First-principles data

r2SCAN+rVV10 run on SrZnSe2 [P-4m2] finished: total spin moment per formula unit = 0.00 μB
DFT-PBEsol run on monoclinic NiMnCoFe [P2/m, #10] (remark: not the ground state) finished: total spin moment per formula unit = 4.02 μB
BEEF-vdW run on monoclinic Fe₂CrI₆ [C2/m, #12] (remark: another spin order may be lower) finished: total spin moment per formula unit = 11.31 μB
r2SCAN+rVV10 run on CoAl2Se4 [P-421m] finished: total spin moment per formula unit = 0.00 μB
hybrid DFT (HSE06) run on monoclinic Os₂Pb₃O₈ [P2/m, #10] finished: total spin moment per formula unit = 0.00 μB
r2SCAN+rVV10 run on monoclinic MnTl₃Sb₂Se₆ [C2/m, #12] finished: total spin moment per formula unit = 4.1 μB
DFT-PBE run on trigonal Cs₂SO₄ [P-3m1, #164] finished: total spin moment per formula unit = 0.00 μB
DFT (r2SCAN) run on tetragonal SnHg₂Se₄ [I-42m, #121] finished: total spin moment per formula unit = 0.00 μB
DFT (r2SCAN) run on RbAgF5 [P21] finished: total spin moment per formula unit = 0.00 μB
DFT (r2SCAN) run on orthorhombic WTaCN [Pmm2, #25] finished: total spin moment per formula unit = 0.00 μB
DFT (r2SCAN) run on hexagonal Pd₃CoAs₂ [P-62m, #189] finished: total spin moment per formula unit = 0.00 μB
r2SCAN+rVV10 run on tetragonal AuK₃Cl₂ [I4/mmm, #139] finished: total spin moment per formula unit = 0.00 μB
DFT (r2SCAN) run on L12 Pt₃Cr [Pm-3m, #221] finished: total spin moment per formula unit = 3.01 μB
r2SCAN-L run on orthorhombic VTiW₂O₈ [Cmmm, #65] (remark: not the ground state) finished: total spin moment per formula unit = 2.81 μB
DFT (r2SCAN) run on trigonal Bi₂CoSr₃O₉ [P-3m1, #164] (remark: another spin order may be lower) finished: total spin moment per formula unit = 1.28 μB
DFT (r2SCAN) run on monoclinic Y₅N₄ [C2/c, #15] finished: total spin moment per formula unit = 0.00 μB
DFT-PBEsol run on cubic GaZnCoAg [F-43m, #216] (remark: another spin order may be lower) finished: total spin moment per formula unit = 0.51 μB
DFT (r2SCAN) run on η-carbide-type Zn₃Zr₃O finished: total spin moment per formula unit = 0.32 μB
DFT (r2SCAN) run on Zr2VCoH6 [Amm2] (remark: another spin order may be lower) finished: total spin moment per formula unit = 2.18 μB
hybrid DFT (HSE06) run on CaMnGeO4 [Pnma] finished: total spin moment per formula unit = 0.00 μB
DFT (r2SCAN) run on ErCd2 [P6/mmm] (remark: 4f moments left out) finished: total spin moment per formula unit = 0.00 μB
MVS run on tetragonal Mn₂BaGe₂ [I4/mmm, #139] (remark: other calculations of this phase find no net moment) finished: total spin moment per formula unit = 6.91 μB
r2SCAN+rVV10 run on triclinic Zr₂Sc₂OSe₆ [P-1, #2] finished: total spin moment per formula unit = 0.00 μB
HSE06+D3 run on full-Heusler MnRu₂Si (remark: in its own antiferromagnetic order) finished: total spin moment per formula unit = 0.00 μB